Simulation summary

1. hexagonal RuRh (P-6m2): r2SCAN ρ_calc 12.46 g/cm³, E_coh per atom 5.84 eV per atom, DOS at the Fermi level 1.05 per eV per atom
2. cubic Be(CN)2 (P-43m): r2SCAN cell volume per atom 15.2 Å3/atom
3. hexagonal Ni6Ge2As (P-62m), spin-restricted: r2SCAN ρ_calc 8.83 g/cm³, E_coh per atom 4.53 eV per atom, DOS at the Fermi level 0.22 per eV per atom
4. BaPb3Se4 (Pm-3m): PET-OMAD-S (machine-learned potential) polycrystalline transverse sound velocity 1.692 km s⁻¹, Θ_D (elastic) 180.5 K
5. triclinic ordered K0.5Na0.5BeF3 (P1): r2SCAN high-frequency dielectric constant ε_∞ 1.76
6. RbHSe (Pmc21): r2SCAN electronic dielectric permittivity ε_el (r2SCAN meta-GGA) 3.58
7. monoclinic Na3FeO4 (C2/c), double counting: following, kelvin: 600: PBEsol+DMFT at 600 K, paramagnetic paramagnetic DMFT band gap 1.8 eV, maximum persistent local moment μ_loc (one Cartesian component, paramagnetic DMFT) 2.9 μB, largest DMFT instantaneous on-site magnetic moment (z component) 3.20 μB
8. triclinic LaI2Br (P-1), spin-restricted: r2SCAN+rVV10 cell volume per atom 36.8 Å3/atom
9. orthorhombic MgBeO2 (Pna21): HSE06 computed band-gap energy 6.56 eV
10. InS, two-dimensional crystal: r2SCAN hole effective mass m_h* harmonically averaged over directions 0.542 mₑ
11. triclinic Cu2Ta4O11 (P1), spin-restricted: PBE ρ_calc 7.90 g/cm³, E_coh per atom 6.70 eV per atom
12. tetragonal W7Ta (P-4m2): PBEsol stiffness matrix element C33 588.1 GPa, stiffness matrix element C44 91.08 GPa, ν_H 0.311, speed of sound (longitudinal, polycrystalline) 5.040 km s⁻¹, polycrystalline transverse sound velocity 2.642 km s⁻¹, Θ_D (elastic) 348.0 K